First-principles data

| Crystal | Symmetry | Case | Method | Calculated band gap [eV] |
|---|---|---|---|---|
| Pb5S2Se2Te | R3m, #160 | +2% [0001] uniaxial strain, lateral dimensions fixed | HSE06 | 0.97 |